First-principles data

| Compound | Symmetry | Theory | Cv (T = 50 K) [J/(mol K)] | Cv (T = 100 K) [J/(mol K)] | Cv (T = 200 K) [J/(mol K)] | Cv (T = 298 K) [J/(mol K)] | Cv (T = 600 K) [J/(mol K)] | Cv (T = 1000 K) [J/(mol K)] | experimental value |
|---|---|---|---|---|---|---|---|---|---|
| Ga-1212 Sr2EuCu2GaO7 | - | r2SCAN meta-GGA | 51 | 133 | 228 | 269 | 308 | 318 | - |
| orthorhombic Bi2SiO5 | Cmc21 | r2SCAN meta-GGA | 37.6 | 74.4 | 123.2 | 150.4 | 182.4 | 192.8 | - |
| ZnTaO3F | P-1 | r2SCAN meta-GGA | 23.4 | 55.2 | 96.0 | 116.4 | 138.6 | 145.2 | - |
| half-Heusler MgPtSb | F-43m | r2SCAN meta-GGA | 26.1 | 50.4 | 66.6 | 71.1 | 73.8 | 74.4 | - |
| Na2HPO3·5H2O | Pmn21 | r2SCAN+rVV10 | 53 | 130 | 222 | 282 | 381 | 440 | - |
| CsNp(PO4)2 | P-3 | r2SCAN meta-GGA | 62 | 110 | 170 | 209 | 264 | 284 | - |
| Zn2SiO4 phase IV | - | r2SCAN meta-GGA | 20.3 | 52.5 | 96.6 | 122.5 | 156.1 | 167.3 | Zn2SiO4 (willemite, R-3): heat capacity 29.118 cal/(mol K) (298 K) |
| NaBC4O8 | Cmcm | r2SCAN meta-GGA | 42 | 88 | 147 | 192 | 272 | 314 | - |
| RbCuHfSe2S | Cmcm | r2SCAN meta-GGA | 60.6 | 105.6 | 135.0 | 142.8 | 147.6 | 148.8 | - |
| RbK(NO3)2 | C2/c | r2SCAN meta-GGA | 76 | 122 | 149 | 168 | 211 | 232 | - |
| SrCa4O5 | C2/m | r2SCAN meta-GGA | 21 | 90 | 179 | 213 | 239 | 246 | - |
| MnSO4 | Pmn21 | r2SCAN+U | 18.6 | 47.4 | 79.2 | 99.0 | 129.0 | 141.0 | MnSO4 (Cmcm): heat capacity 23.94 cal/(mol K) (298 K) |
| ceria (CeO2) | - | r2SCAN meta-GGA | 9.0 | 27.0 | 51.3 | 61.8 | 71.1 | 73.5 | heat capacity 61.5 J/(mol K) (298 K) |
| La2Ni2O5 | P42/m | r2SCAN+U | 26.1 | 72.9 | 144.0 | 179.1 | 211.5 | 219.6 | - |
| Rb2KNi2F7 | I4/mmm | r2SCAN+U | 64 | 156 | 240 | 269 | 290 | 296 | - |
| Nd2(C3H2O6)3·6H2O | R32 | r2SCAN+rVV10 | 122 | 270 | 482 | 641 | 922 | 1086 | - |
| thortveitite-type Y2Si2O7 | - | r2SCAN meta-GGA | 24 | 73 | 145 | 187 | 242 | 262 | - |
| CaNiGe2 | Cmcm | r2SCAN meta-GGA | 26.8 | 63.2 | 87.6 | 94.0 | 98.4 | 99.2 | - |
| LaCoN3 | P-1 | r2SCAN meta-GGA | 24.0 | 49.5 | 78.5 | 94.0 | 111.5 | 118.5 | - |
| AlSiP3 | Pnma | r2SCAN meta-GGA | 10.5 | 40.5 | 83.5 | 102.5 | 118.5 | 122.5 | - |
| CdZnTe2 | Cm | r2SCAN+rVV10 | 47.6 | 78.0 | 93.2 | 96.8 | 99.2 | 99.6 | - |
| Zr(NH3)F4 | P-1 | r2SCAN+rVV10 | 19.8 | 58.5 | 113.4 | 140.4 | 173.7 | 191.7 | - |
| Ca2(BO3)Cl | P21/c | r2SCAN meta-GGA | 19.6 | 60.9 | 105.7 | 127.4 | 155.4 | 166.6 | - |
| Ca3ScRhO6 | R-3c | r2SCAN meta-GGA | 22 | 87 | 176 | 219 | 257 | 268 | - |